Calculated properties

Mg₂Sc₅ (space group I4/mmm) | r2SCAN | resistivity × MFP, worst axis 205 ×10⁻¹⁶ Ω m² | spin polarization of the current -9 %
Cr3PtP4 (space group Pm) | r2SCAN | resistivity × MFP, worst axis 48.2 ×10⁻¹⁶ Ω m² | spin polarization of the current 18 %
RuAuZn2 (space group P4/mmm) | r2SCAN | resistivity × MFP, worst axis 13.5 ×10⁻¹⁶ Ω m² | spin polarization of the current 7 %
RuV₃ (space group Cmcm) | r2SCAN | resistivity × MFP, worst axis 13.1 ×10⁻¹⁶ Ω m²